| compound | space group | method | result |
|---|---|---|---|
| BaP2O6 | P212121 | DFT (r2SCAN) | cell volume V (Z = 4) 506.2 Å³ |
| WMn | Cmmm | DFT (LDA) | cell volume V 52.48 Å³; number of atoms in the cell 4; volume per atom 13.12 Å³ |
| LiMnOs3 | P-1 | DFT (r2SCAN) | cell volume V 1189 Å³; number of formula units Z 16 |
| Zn7S2Se5 | R3m | DFT (PBE) | cell volume V (hexagonal axes, 42 atoms) 949.3 Å³ |
| Mn3RhPt12 | P4/mmm | DFT (r2SCAN) | cell volume V (16 atoms) 239.5 Å³; volume per atom 14.97 Å³ |
| CaCo3Cu5 | P3m1 | DFT (r2SCAN) | cell volume V (Z = 7) 837.9 Å³ |
| LaTiSi | P4/nmm | optB86b-vdW | cell volume V 133.0 Å³; number of formula units Z 2 |
| Ta5Nb2 | R-3m | DFT (r2SCAN) | cell volume V (hexagonal axes) 378.6 Å³; number of atoms in the cell 21; volume per atom 18.03 Å³ |
| LuSe2 | P4/nmm | DFT (r2SCAN) | cell volume V (Z = 2) 131.9 Å³; volume per atom 21.99 Å³ |
| BAl2N2As | I-4m2 | PET-OMAD-S (machine-learned potential) | cell volume V 141.0 Å³; number of atoms in the cell 12 |
| TbIrSi | Pnma | DFT (r2SCAN) | cell volume V (Z = 4) 215.5 Å³; volume per atom 17.96 Å³ |
| LiCd2GaS4 | I-4 | hybrid DFT (HSE06) | cell volume V (16 atoms) 361.2 Å³ |
| beta-lithium nitride | - | DFT (PBEsol) | cell volume V (8 atoms) 67.41 Å³ |
| Ta17Se3S4 | C2/m | DFT (r2SCAN) | cell volume V (Z = 4) 1742 Å³ |
| TiSi (titanium monosilicide) | Cmmm | MACE-MPA-0 (machine-learned potential) | cell volume V (4 atoms) 57.73 Å³ |
| MgAlInTiN4 | P3m1 | DFT (PBEsol) | cell volume V 96.09 Å³; number of atoms in the cell 8; volume per atom 12.01 Å³ |